According to r2SCAN, trigonal cesium hexafluorosilicate (#164) has a unit cell volume (Z = 3) of 508.1 Å³.

At the r2SCAN level, Cu2CdO3 (Pmmn) shows a unit cell volume of 141.8 Å³ and a number of formula units Z of 2.

At the HSE06 level, rhombohedral MoLu6O12 shows a volume of the unit cell (hexagonal axes, Z = 3) of 731.1 Å³.

According to PBEsol, orthorhombic In3Pd3Pt3ScZr2 (#44) has a unit cell volume (24 atoms) of 418.2 Å³.